DFT results

tetragonal Ag4Zn (I4/mmm, tetragonal) was studied in r²SCAN, where its unit cell volume equals 166.0 Å³ and its number of atoms in the cell equals 10.

InSnBi2 (Fm-3m) was studied in r2SCAN+rVV10, where its volume of the conventional unit cell equals 458.7 Å³ and its number of formula units Z equals 4.

Within GGA-PBEsol, BaCaTiSe4 (P4/nbm) is found to have a cell volume (14 atoms) of 467.3 Å³ and a volume per atom of 33.38 Å³.

NiRh4Bi5 (P63/mmc) was studied in r2SCAN+rVV10, where its volume of the conventional unit cell equals 408.0 Å³ and its number of atoms in the cell equals 20.

Within MACE-MPA-0 (machine-learned potential), tetragonal BiVO4 (P4/nbm, tetragonal) is found to have a unit-cell volume (12 atoms) of 156.6 Å³ and a volume per atom of 13.05 Å³.

Within r²SCAN, tetragonal ThCo2GaGe (P4/nmm, tetragonal) is found to have a unit cell volume (10 atoms) of 166.6 Å³ and a volume per atom of 16.66 Å³.

Within GGA-PBEsol, cubic Ag3Ge (Pm-3m, cubic) is found to have a unit cell volume of 67.17 Å³, a number of formula units Z of 1 and a volume per atom of 16.79 Å³.

Within HSE, CuAsTe (Pnma) is found to have a unit cell volume (Z = 4) of 300.1 Å³.

Within r²SCAN, monoclinic Na2LaYS4 (P2/m, monoclinic) is found to have a unit cell volume of 192.0 Å³ and a number of atoms in the cell of 8.

Within GGA-PBEsol, triclinic Ni4Ge (P-1, triclinic) is found to have a volume of the conventional unit cell of 108.9 Å³ and a number of formula units Z of 2.

Within r2SCAN+rVV10, orthorhombic SrCaZnSbAs (Cmc2_1, orthorhombic) is found to have a conventional cell volume (Z = 4) of 560.2 Å³ and a volume per atom of 28.01 Å³.

Within r²SCAN, trigonal CaHf4TiCo4NiSb6 (P3m1, trigonal) is found to have a cell volume (17 atoms) of 333.4 Å³ and a volume per atom of 19.61 Å³.

TiSeF8 (P212121) was studied in r2SCAN+rVV10, where its unit-cell volume equals 560.0 Å³ and its number of atoms in the cell equals 40.

Within AM05, B2 RhAl (Pm-3m, cubic) is found to have a cell volume V of 26.23 Å³ and a number of atoms in the cell of 2.

wurtzite LaN was studied in r²SCAN, where its unit-cell volume (Z = 2) equals 87.68 Å³ and its volume per atom equals 21.92 Å³.

Within rMS-RPBEl, tetragonal TaNi2B2 (I4/mmm, tetragonal) is found to have a unit-cell volume of 96.12 Å³ and a number of formula units Z of 2.

hexagonal WMoS4 (P-6m2, hexagonal) was studied in r2SCAN+D4, where its cell volume equals 109.1 Å³, its number of formula units Z equals 1 and its volume per atom equals 18.19 Å³.

Within LDA, orthorhombic Hf2SnGeO8 (C222, orthorhombic) is found to have a unit cell volume of 305.6 Å³ and a number of atoms in the cell of 24.

Within r²SCAN, monoclinic Fe5Ni3Ir3Ga (C2, monoclinic) (remark: doubtful) is found to have a unit-cell volume of 303.8 Å³ and a number of formula units Z of 2.

rhombohedral KNdTe2 (R-3m, rhombohedral) was studied in r²SCAN, where its conventional cell volume (hexagonal axes, 12 atoms) equals 453.4 Å³.

Within r²SCAN, orthorhombic Zn5CdGeO8 (Immm, orthorhombic) is found to have a volume of the conventional unit cell (Z = 2) of 324.9 Å³ and a volume per atom of 10.83 Å³.

Within r²SCAN, cubic Sr2CoWO6 (Fm-3m, cubic) is found to have a unit cell volume (40 atoms) of 494.4 Å³.

Within r²SCAN, ZrTaC2 (P4/mmm) is found to have a unit-cell volume of 48.00 Å³ and a number of atoms in the cell of 4.

Within WC, collapsed tetragonal LaFe2As2 is found to have a unit-cell volume of 169.1 Å³ and a number of atoms in the cell of 10.

Within r²SCAN, cubic NbRhSb (F-43m, cubic) is found to have a unit cell volume (Z = 4) of 237.3 Å³.

Within MACE-MPA-0 (machine-learned potential), orthorhombic Sr2Nb2S7 (Cmc2_1, orthorhombic) (remark: doubtful: it relaxed to a cell whose proportions differ from the given one's by over 8%) is found to have a unit cell volume (44 atoms) of 1102 Å³ and a volume per atom of 25.05 Å³.

Within GGA-PBEsol, orthorhombic Ta7NbPt2 (Amm2, orthorhombic) is found to have a volume of the conventional unit cell of 341.3 Å³, a number of formula units Z of 2 and a volume per atom of 17.07 Å³.

Within MACE-MPA-0 (machine-learned potential), UPdGa (P-62m) is found to have a cell volume V (9 atoms) of 175.8 Å³.

Within MACE-MPA-0 (machine-learned potential), tetragonal Ce2MnIr4As3 (P-4m2, tetragonal) (remark: not the ground state) is found to have a conventional cell volume (10 atoms) of 180.8 Å³ and a volume per atom of 18.08 Å³.

A15 Ta3Au was studied in LDA, where its volume of the unit cell equals 136.0 Å³, its number of atoms in the cell equals 8 and its volume per atom equals 17.00 Å³.

Within GGA-PBE, monoclinic Sn4SSeTe2 (P2/m, monoclinic) is found to have a volume of the conventional unit cell (8 atoms) of 233.8 Å³ and a volume per atom of 29.23 Å³.

Within r²SCAN, cubic Mn3RuN (Pm-3m, cubic) is found to have a unit-cell volume (Z = 1) of 60.25 Å³.